Simulation summary

[r²SCAN+rVV10] melt-quenched amorphous Si0.77B0.18H0.05 (ρ = 2.435 g/cm³) (remark: a learned potential made the glass): phonon entropy at 300 K = 2.19 k_B per atom, energy of zero-point motion = 74.7 meV per atom
[r²SCAN+rVV10] melt-quenched amorphous SiO2-TiO2-TeO2 (35 mol% SiO2 and 7 mol% TiO2, balance TeO2) (remark: a learned potential made the glass): phonon entropy at 300 K = 2.42 k_B per atom, energy of zero-point motion = 77.3 meV per atom
[r²SCAN+rVV10] melt-quenched amorphous Si64N21H8O7 (ρ = 2.140 g/cm³) (remark: a learned potential made the glass): phonon entropy at 300 K = 1.88 k_B per atom, energy of zero-point motion = 92.2 meV per atom
[r²SCAN+rVV10] amorphous Si95Al5 oxynitride with 95% N (remark: a learned potential made the glass): phonon entropy at 300 K = 1.192 k_B per atom, energy of zero-point motion = 111 meV per atom
[r2SCAN] a-Fe49Co20Al16B15 (remark: a learned potential made the glass): phonon entropy at 300 K = 3.02 k_B per atom, energy of zero-point motion = 47.8 meV per atom
[r2SCAN] a-Fe76B24 (remark: a learned potential made the glass): phonon entropy at 300 K = 2.90 k_B per atom, energy of zero-point motion = 51.4 meV per atom
[r²SCAN+rVV10] melt-quenched amorphous In2O3-Ga2O3-ZnO-SnO2 (molar ratio 29.8:22.9:29:18.3) (remark: a learned potential made the glass): phonon entropy at 300 K = 2.57 k_B per atom, energy of zero-point motion = 64.0 meV per atom
[r²SCAN+rVV10] melt-quenched amorphous Hf0.59Zr0.41O2 (remark: a learned potential made the glass): phonon entropy at 300 K = 2.36 k_B per atom, energy of zero-point motion = 67.9 meV per atom
[r²SCAN+rVV10] melt-quenched amorphous S74As26 (remark: a learned potential made the glass): phonon entropy at 300 K = 4.04 k_B per atom, energy of zero-point motion = 39.5 meV per atom
[r2SCAN] amorphous Fe74P16Ti10 (remark: a learned potential made the glass): phonon entropy at 300 K = 3.40 k_B per atom, energy of zero-point motion = 39.6 meV per atom
[r²SCAN+rVV10] melt-quenched amorphous SnO2-SiO2-Ga2O3 (molar ratio 73.3:22:4.7) (remark: a learned potential made the glass): phonon entropy at 300 K = 2.24 k_B per atom, energy of zero-point motion = 76.4 meV per atom
[r²SCAN+rVV10] melt-quenched amorphous Al2O3-SnO2-ZnO (molar ratio 24.2:39.8:36) (remark: a learned potential made the glass): phonon entropy at 300 K = 2.18 k_B per atom, energy of zero-point motion = 74.9 meV per atom
[r²SCAN+rVV10] melt-quenched amorphous B15C80Si5 (ρ = 2.995 g/cm³) (remark: a learned potential made the glass): phonon entropy at 300 K = 0.601 k_B per atom, energy of zero-point motion = 153 meV per atom
[r²SCAN+rVV10] melt-quenched amorphous Si0.72Mg0.28O0.86N0.57 (remark: a learned potential made the glass): phonon entropy at 300 K = 1.56 k_B per atom, energy of zero-point motion = 99.9 meV per atom
[r²SCAN+rVV10] amorphous As32Ge30Te38 (remark: a learned potential made the glass): phonon entropy at 300 K = 5.14 k_B per atom, energy of zero-point motion = 24.0 meV per atom
[r2SCAN] amorphous Ti64Ni36 (remark: a learned potential made the glass): phonon entropy at 300 K = 3.73 k_B per atom, energy of zero-point motion = 34.5 meV per atom
[r²SCAN+rVV10] amorphous Sb25Se54Te21 (remark: a learned potential made the glass): phonon entropy at 300 K = 5.60 k_B per atom, energy of zero-point motion = 20.5 meV per atom
[r²SCAN+rVV10] amorphous Si72Al28 oxynitride with 37% N (remark: a learned potential made the glass): phonon entropy at 300 K = 1.47 k_B per atom, energy of zero-point motion = 104 meV per atom
[r²SCAN+rVV10] melt-quenched amorphous S85Sn10Si5 (remark: a learned potential made the glass): phonon entropy at 300 K = 3.85 k_B per atom, energy of zero-point motion = 42.8 meV per atom
[r²SCAN+rVV10] melt-quenched amorphous Nb2O5-BaO-TeO2 (molar ratio 19:10.7:70.2) (remark: a learned potential made the glass): phonon entropy at 300 K = 2.79 k_B per atom, energy of zero-point motion = 63.9 meV per atom
[r²SCAN+rVV10] melt-quenched amorphous TiO2-Ta2O5 (molar ratio 71.8:28.2) (remark: a learned potential made the glass): phonon entropy at 300 K = 2.23 k_B per atom, energy of zero-point motion = 73.5 meV per atom
[r²SCAN+rVV10] melt-quenched amorphous C25N30Si45 (ρ = 2.381 g/cm³) (remark: a learned potential made the glass): phonon entropy at 300 K = 1.32 k_B per atom, energy of zero-point motion = 101 meV per atom
[r²SCAN+rVV10] melt-quenched amorphous Te57Sb37Ge6 (remark: a learned potential made the glass): phonon entropy at 300 K = 6.04 k_B per atom, energy of zero-point motion = 17.2 meV per atom
[r2SCAN] a-Cu66Ni19P15 (remark: a learned potential made the glass): phonon entropy at 300 K = 3.96 k_B per atom, energy of zero-point motion = 33.6 meV per atom